DFT results

vertical PtTeS/WTeSe heterostructure of monolayers / r2SCAN+rVV10 with HSE06 band edges (remark: unreliable, as it has next to no gap; this method failed a lab check: barrier for holes) / VBO (WTeSe − PtTeS) 0.914 eV
vertical ZrSeS/ZrS<sub>2</sub> heterostructure of monolayers / r2SCAN+rVV10 with HSE06 band edges (remark: this method failed a lab check: barrier for holes) / VBO (ZrS<sub>2</sub> − ZrSeS) -0.743 eV